First-principles data

## CrCo$_5$, (100) thin film, around 7 Å thick, {110} surface in the parent cubic setting
PBEsol+DMFT results
maximum long-time d-shell magnetic moment in the paramagnetic phase: 0.650 μ_B
maximum instantaneous local moment of a d shell: 2.196 μ_B
QP mass enhancement: 1.956

## Fe$_5$Co$_3$ (I4/mmm)
PBEsol+DMFT results
maximum long-time d-shell magnetic moment in the paramagnetic phase: 2.277 μ_B
maximum instantaneous local moment of a d shell: 2.598 μ_B